First-principles data

- PbAu₂Ca₂ in P4/mbm: r2SCAN meta-GGA net spin moment 0.00 μB/atom
- CuSn2O3 in P21/m: r2SCAN+rVV10 V/N 14.1 A^3/atom
- ZnLaF₅ in C2/c: r2SCAN meta-GGA energy above the convex hull 103 meV per atom, cohesive energy 4.98 eV/atom, ρ 4.37 g/cm3
- Zn₇MgS₅Se₃ in P3m1, Te_{S} defect (site 5 of 5), 1 out of 15: r2SCAN meta-GGA substitutional energy 1.12 eV
- Al₂Ga₃P₃Sb₂ in Imm2: DFT (PBEsol) V/N 23.3 A^3/atom
- BN in R3m: DFT (PBEsol) static dielectric constant ε0 6.9 [observed: BN (phase not stated): static permittivity = 4.2 (ceramic, 298 K)]
- SrBa₃N₂F₂ in Cm, holes: HSE06 + SOC (remark: The holes are so heavy that they may hop rather than move in bands, which the calculation assumes) thermopower at 600 K for a doping level of 1e+18 cm⁻³ 861 uV/K, thermopower at 600 K for a doping level of 1e+19 cm⁻³ 662 uV/K, thermopower at 600 K for a doping level of 1e+20 cm⁻³ 464 uV/K, thermopower at 600 K for a doping level of 1e+21 cm⁻³ 266 uV/K
- C₈H₁₁Cl₂O₂PPd in P-1: r2SCAN+rVV10 shifted to the HSE06 gap long-wavelength index of refraction 1.80, ε_inf 3.22, index of refraction n for 589 nm light 1.84, birefringence in the long-wavelength limit 0.188, optical anisotropy Δn (589 nm) 0.214, Abbe number Vd 23
- ZrHfC in C2/m: r2SCAN meta-GGA bulk modulus B0 135 GPa
- C₂₄H₁₆Cu₄N₃₀ in P-1: r2SCAN+rVV10 average Bader charge of Cu 1.13 e, average Bader charge of C 0.28 e, average Bader charge of N -0.43 e, average Bader charge of H 0.11 e
- RuCo₂Y₆ in Immm: r2SCAN meta-GGA average atomic basin volume of yttrium from Bader analysis 20.5 Å³, average atomic basin volume of cobalt from Bader analysis 25.9 Å³, average atomic basin volume of ruthenium from Bader analysis 38.6 Å³
- Cd5Zn2S6Se in R3m, -3% uniaxial strain along [0001], other dimensions held: Stillinger-Weber (force field) strain-induced change in total energy 9.089 meV per atom, σ_uniaxial (tensile > 0) -4.182 GPa